## Mg2HfN2 (P-3m1), spin-orbit: if heavy
Eliashberg theory (on r2SCAN's linear response, with PBEsol's spin-orbit correction) results
superconducting temperature by isotropic Eliashberg theory in r2SCAN, with any correction for spin-orbit coupling: 0.0 K
superconducting temperature by anisotropic Eliashberg theory in r2SCAN, with any correction for spin-orbit coupling: 0.0 K
electron-phonon coupling λ: 0.25
logarithmic mean energy of the phonons that couple: 37.2 meV
Sommerfeld coefficient γ in r2SCAN, with any correction for spin-orbit coupling: 2.51 mJ/(mol K²)
product of λ and the phonons' mean square energy in r2SCAN, with any correction for spin-orbit coupling: 557 meV²

## Si2Se (Cmcm), P on Se's site, in the growth that favours it most
r2SCAN+rVV10 with HSE06 band edges results
formation energy with Fermi level at valence band top (charge +1): 1.66 eV
formation energy with Fermi level at valence band top (charge 0): 1.02 eV
formation energy with Fermi level at valence band top (charge -1): 1.26 eV

## LuOBr, two-dimensional structure, parallel bilayer, Br-on-Br stacking
vdW-DF-C09 results
binding energy of the two layers: 0.209 J/m²

## C14H8N6O4Pb (P21212)
r2SCAN+rVV10 results
electron density of states mass: 6.6 m_e
effective density of conduction states at 300 K: 4.2e+20 per cm³
distance to the next conduction band: 0.00 eV
hole mass: 5.1 m_e
hole density of states mass: 7.3 m_e
effective density of valence states at 300 K: 4.9e+20 per cm³

## La3RuAg2 (Immm)
DFT (r2SCAN) results
interband ε2 (3 eV): 14
interband ε2 (5 eV): 4.1

## Ni3(BO3)2 (Pnnm, No. 58), (011)-oriented surface, O-terminated, with NiO beneath
r2SCAN+U results
outer atoms move out from slab middle (O): -0.12 Å

## Ti2W3S4Se6 (P3m1, No. 156)
rVV10 results
bulk modulus: 45 GPa

## Mo6Fe7 μ phase
DFT (r2SCAN) results
elongation of the equilibrium shape: 1.05
flatness of the equilibrium shape: 1
share of the equilibrium shape on its main form of face: 22 %
mean surface energy of the equilibrium shape: 2.776 J/m²
formation energy of a 5 nm particle: 0.412 eV per atom
sphericity of the equilibrium shape: 0.98